First-principles data

* Hf2TiS6 (P-31m): r2SCAN+D4 magnetic moment 0.00 μB per formula unit